First-principles data

YRhIr2B (P4/mmm); r2SCAN; interband ε2 (0.5 eV): 20; interband ε2 (0.75 eV): 21; interband ε2 (1 eV): 16; interband ε2 (1.25 eV): 19; interband ε2 (1.5 eV): 16; interband ε2 (2 eV): 23